DFT results

| compound | symmetry | method | result |
|---|---|---|---|
| ordered ZnTe0.5Se0.5 | P3m1, no. 156 | LDA | unit cell volume (4 atoms) 96.11 Å³; volume per atom 24.03 Å³ |
| Mn5Co7B6 | Pmm2, no. 25 | r2SCAN | unit cell volume 165.8 Å³; number of atoms in the cell 18 |
| MnZnOTe | P3m1, no. 156 | PBE | unit cell volume 82.72 Å³; number of atoms in the cell 4 |
| Rb2Tl2CdF6 | C2/m | r2SCAN | unit cell volume 483.1 Å³; number of formula units Z 2; volume per atom 21.96 Å³ |
| TaPdS2 | R-3m | HSE06 | unit cell volume (hexagonal axes, 12 atoms) 212.7 Å³ |
| PbSnTe2 | P4/mmm | rev-vdW-DF2 | unit cell volume (4 atoms) 139.2 Å³ |
| Au7Hg | Fm-3m, no. 225 | r2SCAN+rVV10 | unit cell volume 564.2 Å³; number of atoms in the cell 32 |
| wurtzite cadmium(II) selenide | P6_3mc, no. 186 | revPBE | unit cell volume 122.7 Å³; number of formula units Z 2 |
| SrSbBiO6 | P312 | PET-OMat-S (machine-learned potential) | unit cell volume (9 atoms) 143.2 Å³ |
| SrAg2SiS4 | I222, no. 23 | r2SCANh | unit cell volume 351.8 Å³; number of atoms in the cell 16 |
| Ge2Bi2Te5 | Cm | PBEsol | unit cell volume (Z = 2) 563.7 Å³ |
| Y5PdTe4 | R-3m, no. 166 | r2SCAN | unit cell volume (hexagonal axes) 857.7 Å³; number of formula units Z 3 |
| cubic perovskite CsCdF3 | Pm-3m | r2SCAN | unit cell volume (Z = 1) 90.37 Å³ |
| rutile titanium(IV) oxide | - | r2SCAN+rVV10 | unit cell volume 62.04 Å³; number of formula units Z 2; volume per atom 10.34 Å³ |
| CaNiCu4 | P-6m2, no. 187 | r2SCAN+rVV10 | unit cell volume (Z = 1) 85.48 Å³; volume per atom 14.25 Å³ |
| ordered Ge0.75Si0.25 | Cm, no. 8 | PET-OMat-S (machine-learned potential) | unit cell volume (8 atoms) 183.0 Å³ |
| Sr2MnRh3Sb4 | P-4m2, no. 115 | r2SCAN | unit cell volume (10 atoms) 227.1 Å³; volume per atom 22.71 Å³ |
| In4NP2As | Pmm2, no. 25 | HSE06 | unit cell volume 186.3 Å³; number of atoms in the cell 8 |
| KCu3WS4 | P2, no. 3 | r2SCAN | unit cell volume 203.7 Å³; number of formula units Z 1 |
| Pb4CGe3 | P-4m2, no. 115 | r2SCAN+rVV10+SOC | unit cell volume (8 atoms) 221.9 Å³; volume per atom 27.74 Å³ |
| α-BaZn2As2 | Pnma | LDA | unit cell volume 433.0 Å³; number of formula units Z 4; volume per atom 21.65 Å³ |
| MnNi2Al4 | R-3m | PET-OMat-S (machine-learned potential) | unit cell volume (hexagonal axes, Z = 3) 283.7 Å³ |
| IF7 (iodine(VII) fluoride) | Aea2, no. 41 | r2SCAN+rVV10 | unit cell volume 441.0 Å³; number of formula units Z 4 |
| CuAuTe | C2/m | r2SCAN+rVV10 | unit cell volume (12 atoms) 257.0 Å³ |
| BaAu2Po2 | Imm2, no. 44 | r2SCAN+rVV10 | unit cell volume 370.5 Å³; number of formula units Z 2; volume per atom 37.05 Å³ |
| Mg2HfZrTi2O10 | Cm, no. 8 | PBEsol | unit cell volume 393.2 Å³; number of formula units Z 2; volume per atom 12.29 Å³ |
| Ca2LaRuO6 | R-3, no. 148 | SevenNet-l3i5 (machine-learned potential) | unit cell volume (hexagonal axes, Z = 3) 432.2 Å³; volume per atom 14.41 Å³ |
| NiGeO2 | P1 | r2SCAN+U | unit cell volume 100.5 Å³; number of formula units Z 2; volume per atom 12.56 Å³ |
| Al3GeSe2 | P3m1, no. 156 | r2SCAN | unit cell volume 149.4 Å³; number of atoms in the cell 6 |
| ScMoCr4 | F-43m, no. 216 | PET-OMat-S (machine-learned potential) | unit cell volume (Z = 4) 332.1 Å³ |
| α-copper indium selenide | - | r2SCAN | unit cell volume (Z = 4) 393.1 Å³ |
| HgZnSeS | P3m1 | r2SCAN+D3(BJ) | unit cell volume 95.06 Å³; number of formula units Z 1 |